{"formula": "rhombohedral BiSbSe3", "sg": "R3m, #160", "case": "ultrathin sheet, thickness of 2 layers", "xc": "r2SCAN+rVV10", "cleavage energy E_cl [J m⁻²]": 0.3}
{"formula": "monoclinic SbO2F", "sg": "C2/m, #12", "xc": "r2SCAN+rVV10", "total magnetic moment per atom [μ_B/atom]": 0.0}
{"formula": "LiSbTe2", "sg": "R-3m", "case": "temperature: 600, doping: 19", "xc": "a relaxation time of 10 fs in r2SCAN", "peak thermoelectric power factor (PF) for electrons at 600 K with a constant relaxation time of 10 fs [μW/(cm K²)]": 105.6, "maximum p-type power factor at 600 K (τ = 10 fs) [μW/(cm K²)]": 79.9}
{"formula": "PtO", "sg": "P42/mmc", "xc": "r2SCAN", "D_calc [g/cm3]": 13.61, "energy above the convex hull of competing phases [meV atom⁻¹]": 106, "cohesive energy per atom [eV/atom]": 4.66, "DOS at E_F [per eV per atom]": 0.12, "measured": "density 14.1 g/cm³ (tetragonal, 298 K)"}
{"formula": "monoclinic LiPO2F2 (lithium phosphorodifluoridate)", "sg": "C2/m, #12", "xc": "rev-vdW-DF2", "exfoliation energy per unit area [meV Å⁻²]": 8.0}
{"formula": "Rb2LiGdCl6", "sg": "Fm-3m", "xc": "time-dependent LDA", "TDDFT principal electron energy-loss peak position [eV]": 21.7}
{"formula": "hexagonal ZnPt", "sg": "P-6m2, #187", "case": "cell parameters taken from LiPt", "xc": "r2SCAN", "remark": "without LO-TO splitting", "highest Γ-point phonon frequency [cm^-1]": 252}
{"formula": "hexagonal Ba2NH (barium hydride nitride)", "sg": "P63/mmc, #194", "xc": "G0W0@r2SCAN (with r2SCAN's spin-orbit coupling added)", "calculated G0W0+SOC direct band gap [eV]": 2.65, "smallest vertical gap minus band gap by single-shot GW including spin-orbit effects [eV]": 0.02}